r2SCAN+rVV10 run on C₁₂H₇Cl₃ (trichlorobiphenyl) (space group P1̄) finished: unit-cell volume = 513.5 Å³, number of atoms in the cell = 44, volume per atom = 11.67 Å³
r²SCAN run on Pd₄Fe₁₂N₃ (space group Im3̄m) finished: unit-cell volume = 443.8 Å³, number of atoms in the cell = 38, volume per atom = 11.68 Å³
SCAN+rVV10 run on ZnMgSi₂P₄ (space group I4̄) finished: unit-cell volume = 314.4 Å³, number of atoms in the cell = 16
HISS run on GaPt₂Sr₂ (space group C2/m) finished: unit-cell volume (10 atoms) = 238.5 Å³, volume per atom = 23.85 Å³
r2SCAN+rVV10 run on C₆H₅BrN₂ (space group P2₁/c) finished: unit-cell volume (56 atoms) = 659.1 Å³, volume per atom = 11.77 Å³
r2SCAN+rVV10 run on Sn3O2F2 (space group Pnma) finished: unit-cell volume = 558.9 Å³, number of formula units Z = 4
r²SCAN run on AlHg₂CuSe₄ (space group I4̄2m) finished: unit-cell volume = 405.7 Å³, number of formula units Z = 2
r²SCAN run on NbW₂TiO₈ (space group Pmmm) finished: unit-cell volume (Z = 1) = 134.2 Å³